| formula | symmetry | theory | result |
|---|---|---|---|
| La3Si2O | C2/c | r²SCAN | mean Bader charge (La) 1.49 e; mean Bader charge (Si) -1.54 e; mean Bader charge (O) -1.37 e |
| Ba2MnTeO6 | Fm-3m | r2SCAN+U | mean Bader charge (Ba) 1.60 e; mean Bader charge (Mn) 1.60 e; mean Bader charge (Te) 3.35 e; mean Bader charge (O) -1.36 e |